r²SCAN+rVV10 run on CsCu3TiSe4 [P21/m] finished: E_f = -0.87 eV per atom
r²SCAN run on OsSrO₅ [Cc] finished: E_hull = 45 meV per atom, E_coh per atom = 5.11 eV per atom, density ρ = 5.88 g/cc, formation energy with SOC = -1.665 eV per atom